Computed values

Within HSE06+SOC, Au2HfTe3 (space group C2/m) is found to have a ratio of electrical conductivity to relaxation time at 600 K without doping of 0.010 ×10¹⁸ per Ω m s and a ratio of electrical conductivity to relaxation time at 900 K without doping of 0.19 ×10¹⁸ per Ω m s. half-Heusler ScNiSb (space group F-43m, no. 216) was studied in r²SCAN+SOC (remark: The undoped crystal's own electrons and holes change the coefficient by 10 μV/K or more up to 10¹⁹ per cm³ at 600 K and up to 10²⁰ at 900 K, and the second set's often at heavier doping and lower temperature too. Those values hang on the gap, and on giving electrons and holes the same relaxation time. HSE06 gives these bands a gap of 0.35 eV), where its ratio of electrical conductivity to relaxation time at 300 K without doping equals 0.0083 ×10¹⁸ per Ω m s, its ratio of electrical conductivity to relaxation time at 600 K without doping equals 0.55 ×10¹⁸ per Ω m s and its ratio of electrical conductivity to relaxation time at 900 K without doping equals 2.9 ×10¹⁸ per Ω m s. Within r²SCAN+SOC, SrAg6F8 (space group R-3) (remark: The undoped crystal's own electrons and holes change the coefficient by 10 μV/K or more up to 10¹⁸ per cm³ at 600 K and up to 10¹⁹ at 900 K, and the second set's often at heavier doping and lower temperature too. Those values, of which some even have their sign reversed, hang on the gap, and on giving electrons and holes the same relaxation time. r2SCAN usually makes a gap too narrow. HSE06 gives these bands a gap of 2.39 eV; The holes are so heavy that they may hop rather than move in bands, which the calculation assumes) is found to have a ratio of a-axis electrical conductivity to relaxation time at 900 K without doping of 0.022 ×10¹⁸ per Ω m s and an undoped electrical conductivity over relaxation time along the c axis at 900 K of 0.021 ×10¹⁸ per Ω m s. TlBiS₂ (space group R-3m, no. 166) was studied in r²SCAN+SOC (remark: The undoped crystal's own electrons and holes change the coefficient by 10 μV/K or more up to 10¹⁸ per cm³ at 300 K, up to 10¹⁹ at 600 K and up to 10¹⁹ at 900 K, and the second set's often at heavier doping and lower temperature too. Those values, of which some even have their sign reversed, hang on the gap, and on giving electrons and holes the same relaxation time. r2SCAN usually makes a gap too narrow. HSE06 gives these bands a gap of 0.27 eV), where its ratio of electrical conductivity to relaxation time at 300 K without doping equals 0.043 ×10¹⁸ per Ω m s, its ratio of electrical conductivity to relaxation time at 600 K without doping equals 0.37 ×10¹⁸ per Ω m s and its ratio of electrical conductivity to relaxation time at 900 K without doping equals 1.3 ×10¹⁸ per Ω m s. Within r²SCAN+SOC, ordered Bi₂Te₀.₅S₂.₅ (space group C2/m, no. 12) (remark: The undoped crystal's own electrons and holes change the coefficient by 10 μV/K or more up to 10¹⁸ per cm³ at 300 K, up to 10²⁰ at 600 K and up to 10²⁰ at 900 K, and the second set's often at heavier doping and lower temperature too. Those values, of which some even have their sign reversed, hang on the gap, and on giving electrons and holes the same relaxation time. r2SCAN usually makes a gap too narrow. HSE06 gives these bands a gap of 0.33 eV) is found to have an undoped electrical conductivity over relaxation time along the best-conducting direction at 300 K of 0.14 ×10¹⁸ per Ω m s, an undoped electrical conductivity over relaxation time along the best-conducting direction at 600 K of 2.7 ×10¹⁸ per Ω m s, an undoped electrical conductivity over relaxation time along the best-conducting direction at 900 K of 8.8 ×10¹⁸ per Ω m s, an electrical conductivity divided by relaxation time (undoped, second-best conducting axis, 300 K) of 0.069 ×10¹⁸ per Ω m s, an electrical conductivity divided by relaxation time (undoped, second-best conducting axis, 600 K) of 1.9 ×10¹⁸ per Ω m s and an electrical conductivity divided by relaxation time (undoped, second-best conducting axis, 900 K) of 7.0 ×10¹⁸ per Ω m s. LiP (space group P2₁/c, no. 14) was studied in HSE06+SOC, where its undoped electrical conductivity over relaxation time along the best-conducting direction at 900 K equals 0.0012 ×10¹⁸ per Ω m s, its electrical conductivity divided by relaxation time (undoped, second-best conducting axis, 900 K) equals 0.0011 ×10¹⁸ per Ω m s and its undoped electrical conductivity over relaxation time along the third principal axis at 900 K equals 0.00042 ×10¹⁸ per Ω m s. Within r²SCAN+SOC, Cd4Te3Se (space group P-43m) (remark: The undoped crystal's own electrons and holes change the coefficient by 10 μV/K or more up to 10¹⁸ per cm³ at 900 K, and the second set's often at heavier doping and lower temperature too. Those values hang on the gap, and on giving electrons and holes the same relaxation time. r2SCAN usually makes a gap too narrow. HSE06 gives these bands a gap of 1.17 eV) is found to have a ratio of electrical conductivity to relaxation time at 600 K without doping of 0.0011 ×10¹⁸ per Ω m s and a ratio of electrical conductivity to relaxation time at 900 K without doping of 0.029 ×10¹⁸ per Ω m s. In2GaAs3 (space group I-4m2) was studied in r²SCAN+SOC (remark: The undoped crystal's own electrons and holes change the coefficient by 10 μV/K or more up to 10¹⁹ per cm³ at 600 K and up to 10¹⁹ at 900 K, and the second set's often at heavier doping and lower temperature too. Those values, of which some even have their sign reversed, hang on the gap, and on giving electrons and holes the same relaxation time. r2SCAN usually makes a gap too narrow. HSE06 gives these bands a gap of 0.49 eV), where its ratio of electrical conductivity to relaxation time at 600 K without doping equals 0.34 ×10¹⁸ per Ω m s and its ratio of electrical conductivity to relaxation time at 900 K without doping equals 1.0 ×10¹⁸ per Ω m s. Pt₉Cu₃B₅ (space group P-62m, no. 189) was studied in r²SCAN+SOC (remark: The undoped crystal's own electrons and holes change the coefficient by 10 μV/K or more up to 10²¹ per cm³ at 300 K, up to 10²¹ at 600 K and up to 10²¹ at 900 K, and the second set's often at heavier doping and lower temperature too. Those values, of which some even have their sign reversed, hang on the overlap, and on giving electrons and holes the same relaxation time. r2SCAN can close a real gap. HSE06 gives these bands no gap), where its ratio of a-axis electrical conductivity to relaxation time at 300 K without doping equals 66 ×10¹⁸ per Ω m s, its ratio of a-axis electrical conductivity to relaxation time at 600 K without doping equals 68 ×10¹⁸ per Ω m s, its ratio of a-axis electrical conductivity to relaxation time at 900 K without doping equals 70 ×10¹⁸ per Ω m s, its undoped electrical conductivity over relaxation time along the c axis at 300 K equals 390 ×10¹⁸ per Ω m s, its undoped electrical conductivity over relaxation time along the c axis at 600 K equals 390 ×10¹⁸ per Ω m s and its undoped electrical conductivity over relaxation time along the c axis at 900 K equals 400 ×10¹⁸ per Ω m s. Sr₄BiSbO (space group I4mm, no. 107) was studied in r²SCAN+SOC (remark: The undoped crystal's own electrons and holes change the coefficient by 10 μV/K or more up to 10¹⁸ per cm³ at 900 K, and the second set's often at heavier doping and lower temperature too. Those values hang on the gap, and on giving electrons and holes the same relaxation time. r2SCAN usually makes a gap too narrow. HSE06 gives these bands a gap of 1.11 eV), where its ratio of electrical conductivity to relaxation time at 600 K without doping equals 0.00030 ×10¹⁸ per Ω m s and its ratio of electrical conductivity to relaxation time at 900 K without doping equals 0.012 ×10¹⁸ per Ω m s. Within r²SCAN+SOC, Ba₂Zn₂P₂O (space group C2/m, no. 12) (remark: The undoped crystal's own electrons and holes change the coefficient by 10 μV/K or more up to 10¹⁸ per cm³ at 900 K, and the second set's often at heavier doping and lower temperature too. Those values hang on the gap, and on giving electrons and holes the same relaxation time. r2SCAN usually makes a gap too narrow. HSE06 gives these bands a gap of 1.61 eV) is found to have an undoped electrical conductivity over relaxation time along the best-conducting direction at 600 K of 0.00012 ×10¹⁸ per Ω m s, an undoped electrical conductivity over relaxation time along the best-conducting direction at 900 K of 0.012 ×10¹⁸ per Ω m s, an electrical conductivity divided by relaxation time (undoped, second-best conducting axis, 600 K) of 3.5e-05 ×10¹⁸ per Ω m s, an electrical conductivity divided by relaxation time (undoped, second-best conducting axis, 900 K) of 0.0031 ×10¹⁸ per Ω m s, an undoped electrical conductivity over relaxation time along the third principal axis at 600 K of 2.5e-05 ×10¹⁸ per Ω m s and an undoped electrical conductivity over relaxation time along the third principal axis at 900 K of 0.0021 ×10¹⁸ per Ω m s. Within HSE06+SOC, In₂Se₃ (space group Imm2, no. 44) is found to have a ratio of a-axis electrical conductivity to relaxation time at 600 K without doping of 0.00012 ×10¹⁸ per Ω m s, a ratio of a-axis electrical conductivity to relaxation time at 900 K without doping of 0.0082 ×10¹⁸ per Ω m s, an intrinsic σ/τ along b at 600 K of 7.2e-05 ×10¹⁸ per Ω m s, an intrinsic σ/τ along b at 900 K of 0.0048 ×10¹⁸ per Ω m s, an undoped electrical conductivity over relaxation time along the c axis at 600 K of 8.7e-05 ×10¹⁸ per Ω m s and an undoped electrical conductivity over relaxation time along the c axis at 900 K of 0.0058 ×10¹⁸ per Ω m s. Ag₂HgSiSe₃S (space group Cm, no. 8) was studied in r²SCAN+SOC (remark: The undoped crystal's own electrons and holes change the coefficient by 10 μV/K or more up to 10¹⁸ per cm³ at 600 K and up to 10¹⁹ at 900 K, and the second set's often at heavier doping and lower temperature too. Those values, of which some even have their sign reversed, hang on the gap, and on giving electrons and holes the same relaxation time. r2SCAN usually makes a gap too narrow. HSE06 gives these bands a gap of 1.21 eV), where its undoped electrical conductivity over relaxation time along the best-conducting direction at 600 K equals 0.013 ×10¹⁸ per Ω m s, its undoped electrical conductivity over relaxation time along the best-conducting direction at 900 K equals 0.20 ×10¹⁸ per Ω m s, its electrical conductivity divided by relaxation time (undoped, second-best conducting axis, 600 K) equals 0.0067 ×10¹⁸ per Ω m s, its electrical conductivity divided by relaxation time (undoped, second-best conducting axis, 900 K) equals 0.099 ×10¹⁸ per Ω m s, its undoped electrical conductivity over relaxation time along the third principal axis at 600 K equals 0.0056 ×10¹⁸ per Ω m s and its undoped electrical conductivity over relaxation time along the third principal axis at 900 K equals 0.089 ×10¹⁸ per Ω m s. AgMg2InSe4 (space group I-42m) was studied in r²SCAN+SOC, where its ratio of electrical conductivity to relaxation time at 900 K without doping equals 0.00026 ×10¹⁸ per Ω m s. Within r²SCAN+SOC, SnSbBS₄ (space group P2₁, no. 4) is found to have an undoped electrical conductivity over relaxation time along the best-conducting direction at 900 K of 0.00017 ×10¹⁸ per Ω m s, an electrical conductivity divided by relaxation time (undoped, second-best conducting axis, 900 K) of 0.00013 ×10¹⁸ per Ω m s and an undoped electrical conductivity over relaxation time along the third principal axis at 900 K of 8.4e-05 ×10¹⁸ per Ω m s. BiTe₂ (space group C2/m, no. 12) was studied in HSE06+SOC, where its undoped electrical conductivity over relaxation time along the third principal axis at 300 K equals 0.013 ×10¹⁸ per Ω m s, its undoped electrical conductivity over relaxation time along the third principal axis at 600 K equals 0.17 ×10¹⁸ per Ω m s and its undoped electrical conductivity over relaxation time along the third principal axis at 900 K equals 0.64 ×10¹⁸ per Ω m s.